SrV2O5 in Pmmn was studied in HSE06, where its free path beyond which half of the heat is carried at 300 K by the Boltzmann equation in HSE06 equals 24.1 nm and its share of the heat-carrying phonons' scattering that is by four-phonon collisions at 300 K by the Boltzmann equation in HSE06 equals 6.1 %.